Sc₃Mg₃Pd₂Pt (P-62m) | DFT (r2SCAN) | magnitude of e²qQ/h at the Mg site: 3.53 MHz | highest nuclear quadrupole resonance frequency of magnesium: 1.05 MHz | EFG V_zz (Pd): 1.47 ×10²¹ V/m² | Pd quadrupolar asymmetry parameter η_Q: 0.00 | magnitude of e²qQ/h at the Pd site: 23.4 MHz | highest nuclear quadrupole resonance frequency of palladium: 7.03 MHz
Sr2AmTaO6 (P21/c) | DFT (r2SCAN) | magnitude of e²qQ/h at the Ta site: 329 MHz | highest nuclear quadrupole resonance frequency of tantalum: 67.0 MHz
ZrIrCu₂ (I4/mmm) | DFT (r2SCAN) | magnitude of e²qQ/h at the Cu site: 10.4 MHz | highest nuclear quadrupole resonance frequency of copper: 5.21 MHz
Ba₃La₃ScTe₈ (R-3m) | r²SCAN+rVV10 | magnitude of e²qQ/h at the La site: 10.3 MHz | highest nuclear quadrupole resonance frequency of lanthanum: 2.16 MHz | EFG V_zz (Sc): -0.23 ×10²¹ V/m² | Sc quadrupolar asymmetry parameter η_Q: 0.00 | magnitude of e²qQ/h at the Sc site: 1.22 MHz | highest nuclear quadrupole resonance frequency of scandium: 0.262 MHz
Mg(NH₃)₂Cl₂ (Imma) | r²SCAN+rVV10 | magnitude of e²qQ/h at the N site: 3.16 MHz | highest nuclear quadrupole resonance frequency of nitrogen: 2.37 MHz | EFG V_zz (Cl): -4.14 ×10²¹ V/m² | Cl quadrupolar asymmetry parameter η_Q: 0.26 | magnitude of e²qQ/h at the Cl site: 8.18 MHz | highest nuclear quadrupole resonance frequency of chlorine: 4.14 MHz
KAuCl₂ (R-3m) | r²SCAN+rVV10 | magnitude of e²qQ/h at the Cl site: 33.0 MHz | highest nuclear quadrupole resonance frequency of chlorine: 16.5 MHz
Ba₆RhPdIn (P312) | DFT (r2SCAN) | magnitude of e²qQ/h at the In site: 16.0 MHz | highest nuclear quadrupole resonance frequency of indium: 2.66 MHz
MnZr2Se4 (C2/m) | DFT (r2SCAN) | magnitude of e²qQ/h at the Zr site: 18.8 MHz | highest nuclear quadrupole resonance frequency of zirconium: 5.64 MHz
InGa₂Sn₂ (I4/mmm) | DFT (r2SCAN) | magnitude of e²qQ/h at the Ga site: 30.3 MHz | highest nuclear quadrupole resonance frequency of gallium: 15.1 MHz | EFG V_zz (Sn): -8.01 ×10²¹ V/m² | Sn quadrupolar asymmetry parameter η_Q: 0.00
Rb₅ErHfMo₆O₂₄ (R-3c) | DFT (r2SCAN) | magnitude of e²qQ/h at the Mo site: 1.82 MHz | highest nuclear quadrupole resonance frequency of molybdenum: 0.540 MHz
Ti₂InB₂ (Cmmm) | DFT (r2SCAN) | magnitude of e²qQ/h at the In site: 39.3 MHz | highest nuclear quadrupole resonance frequency of indium: 6.35 MHz | EFG V_zz (B): 0.65 ×10²¹ V/m² | B quadrupolar asymmetry parameter η_Q: 0.22 | magnitude of e²qQ/h at the B site: 0.636 MHz | highest nuclear quadrupole resonance frequency of boron: 0.321 MHz
SrMg₁₁Pd (C2/m) | DFT (r2SCAN) | magnitude of e²qQ/h at the Pd site: 25.9 MHz | highest nuclear quadrupole resonance frequency of palladium: 7.11 MHz
ZrNbB₂ (Amm2) | DFT (r2SCAN) | magnitude of e²qQ/h at the Nb site: 41.7 MHz | highest nuclear quadrupole resonance frequency of niobium: 6.94 MHz
C₃H₈NO₆PZn (P2₁/c) | r²SCAN+rVV10 | magnitude of e²qQ/h at the Zn site: 10.3 MHz | highest nuclear quadrupole resonance frequency of zinc: 3.06 MHz | EFG V_zz (P): 2.79 ×10²¹ V/m² | P quadrupolar asymmetry parameter η_Q: 0.56
La₃CoGe (P2₁/m) | DFT (r2SCAN) | magnitude of e²qQ/h at the Ge site: 11.4 MHz | highest nuclear quadrupole resonance frequency of germanium: 1.87 MHz
ScAu₂Zn₄ (P4₂/mnm) | DFT (r2SCAN) | magnitude of e²qQ/h at the Zn site: 12.7 MHz | highest nuclear quadrupole resonance frequency of zinc: 3.71 MHz
Rb₂NaCu₂F₇ (I4/mmm) | r²SCAN+U | magnitude of e²qQ/h at the Na site: 0.172 MHz | highest nuclear quadrupole resonance frequency of sodium: 0.086 MHz | EFG V_zz (Cu): 29.4 ×10²¹ V/m² | Cu quadrupolar asymmetry parameter η_Q: 0.00 | magnitude of e²qQ/h at the Cu site: 157 MHz | highest nuclear quadrupole resonance frequency of copper: 78.3 MHz
C10H20N6NiO8S2 (P-1) | r²SCAN+rVV10 | magnitude of e²qQ/h at the S site: 32.5 MHz | highest nuclear quadrupole resonance frequency of sulfur: 16.6 MHz
Ba₂Pd₆ZnGe (C2/m) | DFT (r2SCAN) | magnitude of e²qQ/h at the Zn site: 31.3 MHz | highest nuclear quadrupole resonance frequency of zinc: 9.28 MHz | EFG V_zz (Ge): -13.0 ×10²¹ V/m² | Ge quadrupolar asymmetry parameter η_Q: 0.07 | magnitude of e²qQ/h at the Ge site: 61.7 MHz | highest nuclear quadrupole resonance frequency of germanium: 10.3 MHz
Na₃TaSeS₃ (R3m) | r²SCAN+rVV10 | magnitude of e²qQ/h at the S site: 1.11 MHz | highest nuclear quadrupole resonance frequency of sulfur: 0.570 MHz
CsCaHgCl₅ (C2/c) | r²SCAN+rVV10 | magnitude of e²qQ/h at the Ca site: 2.67 MHz | highest nuclear quadrupole resonance frequency of calcium: 0.565 MHz
Sc₂Fe₅GeB₂ (P4/mbm) | DFT (r2SCAN) | magnitude of e²qQ/h at the Ge site: 14.2 MHz | highest nuclear quadrupole resonance frequency of germanium: 2.37 MHz | EFG V_zz (B): -0.46 ×10²¹ V/m² | B quadrupolar asymmetry parameter η_Q: 0.48 | magnitude of e²qQ/h at the B site: 0.454 MHz | highest nuclear quadrupole resonance frequency of boron: 0.236 MHz
LaGdCu₂O₄ (P-3m1) | DFT (r2SCAN) | magnitude of e²qQ/h at the Gd site: 891 MHz | highest nuclear quadrupole resonance frequency of gadolinium: 446 MHz | EFG V_zz (Cu): -9.33 ×10²¹ V/m² | Cu quadrupolar asymmetry parameter η_Q: 0.00 | magnitude of e²qQ/h at the Cu site: 49.6 MHz | highest nuclear quadrupole resonance frequency of copper: 24.8 MHz
LaNiSi3 (Cmmm) | DFT (r2SCAN) | magnitude of e²qQ/h at the Ni site: 15.4 MHz | highest nuclear quadrupole resonance frequency of nickel: 7.81 MHz